Simulation summary

At the r2SCAN level, NaYCu2Sb2 (P-3m1, no. 164) shows a dip position in the reflection spectrum of 460 nm and a reflectance at the local minimum of the reflection spectrum of 37 %.
At the r²SCAN+U level, NbVO4 (P2/c, no. 13) (temp. 600 K) shows a frequency ω at which the normalized cumulative κL reaches 50% of 95 cm⁻¹ and a frequency ω at which the normalized cumulative κL reaches 90% of 297 cm⁻¹.
According to r²SCAN+D3(BJ), beta-gold monoselenide has a lowest zone-center optical phonon frequency (negative if imaginary) of 53.49 cm⁻¹.
At the r2SCAN level, Ca3RuO6 (R-3, no. 148) (temp. 300 K) shows a percentage ratio of third-order to harmonic forces under classical thermal sampling of 16, a percent of heat-carrying phonon scattering due to four-phonon processes of 3 and a coherences' conductivity κC as a percentage of total lattice thermal conductivity of 7.
According to r2SCAN, a (110)-oriented Ag2InBSe4 surface (I-4, no. 82) (Se termination above AgIn, from the bulk band edges) has a CBM depth below vacuum of 4.58 eV.
At the r²SCAN+U level, La2CuTi3O10 (I-4m2, no. 119) shows a La 5d electron count per atom (filled states) of 1.1, an occupied La 5d band center relative to the valence band maximum of -2.72 eV, a La 4f electron count per atom (filled states) of 0.2, an occupied La 4f band center relative to the valence band maximum of -1.66 eV, a Cu 3d electron count per atom (filled states) of 9.2 and an occupied Cu 3d band center relative to the valence band maximum of -3.22 eV.
According to r2SCAN, Y6ScS8 (Fm-3m, no. 225) has a V/N of 22.1 Å3/atom.
At the r2SCAN level, ZrTaN (P4/nmm, no. 129) shows a shear elastic modulus of 111 GPa and a tensile modulus of 285 GPa.
At the r²SCAN + spin-orbit coupling level, p-type conduction in As8Te9 (R-3m, no. 166) (remark: The undoped crystal's own electrons and holes change the coefficient by 10 μV/K or more up to 10¹⁹ per cm³ at 300 K, up to 10²⁰ at 600 K and up to 10²⁰ at 900 K, and the second set's often at heavier doping and lower temperature too. Those values, of which some even have their sign reversed, hang on the overlap, and on giving electrons and holes the same relaxation time. r2SCAN can close a real gap. HSE06 gives these bands no gap) shows a thermoelectric power at 600 K and a carrier density of 1e+20 cm⁻³ of 67 μV/K and a thermoelectric power at 600 K and a carrier density of 1e+21 cm⁻³ of 58 μV/K.
According to r²SCAN+rVV10 with HSE06 band edges, Rb3AuO(110) on a BiAlO3(11-20) substrate has a valence band offset of Rb3AuO with respect to BiAlO3 of 1.57 eV.
At the the study of a defect (r²SCAN+rVV10, along one configuration coordinate) level, As on Se's site in Cd2TeSe (P-4m2) shows a defect luminescence FWHM at 300 K of 0.27 eV and a defect Huang-Rhys factor S of 15.9.
At the r2SCAN level, GaB3Sb2As2 (Cm, no. 8) shows a lowest zone-center optical phonon frequency (negative if imaginary) of 50.50 cm⁻¹.